Ba3YTe4 [P2/c]; r2SCAN+rVV10; unit-cell volume 619.2 Å³; number of atoms in the cell 16
Li8Mn4O11 [P1]; r2SCAN+U; unit-cell volume 201.2 Å³; number of atoms in the cell 23
rhombohedral Ga3In2S2 [R-3m]; PET-OMAD-S (machine-learned potential); unit-cell volume (hexagonal axes, Z = 3) 423.7 Å³
rhombohedral RbBiO2 [R-3m]; revPBE+D3(BJ); unit-cell volume (hexagonal axes) 224.7 Å³; number of atoms in the cell 12
TbTaO4 [P2/c]; DFT-r2SCAN; unit-cell volume (12 atoms) 148.2 Å³
rhombohedral Cu3VSe3Te [R3m]; optB88-vdW; unit-cell volume (hexagonal axes) 561.2 Å³; number of atoms in the cell 24
trigonal ordered Ta1.5Nb0.5MoC3 [P3m1]; TPSS; unit-cell volume (12 atoms) 131.7 Å³; volume per atom 10.98 Å³
MgScAg2 [P4/mmm]; DFT-PBEsol; unit-cell volume 74.51 Å³; number of formula units Z 1
perovskite CsCaH3 [Pm-3m]; r2SCANh; unit-cell volume 97.55 Å³; number of atoms in the cell 5
tetragonal Pb3Cd3S2Te4 [P4mm]; DFT-r2SCAN; unit-cell volume (Z = 1) 352.9 Å³
tetragonal Zn5InTe [P4/mmm]; OFR2; unit-cell volume (7 atoms) 133.5 Å³; volume per atom 19.07 Å³
gamma-copper monoiodide [F-43m]; PBEsol+D3(BJ); unit-cell volume 205.0 Å³; number of formula units Z 4
KHS [P1]; GAM; unit-cell volume (Z = 2) 135.4 Å³
trigonal HfSi5C6 [P3m1]; DFT-PBEsol; unit-cell volume (Z = 1) 133.9 Å³; volume per atom 11.16 Å³
tetragonal Sr3Ga2O6 [I4/mmm]; DFT-HSE06; unit-cell volume 298.8 Å³; number of atoms in the cell 22
trigonal SnGeSi4 [P3m1]; DFT-PBEsol; unit-cell volume (6 atoms) 135.6 Å³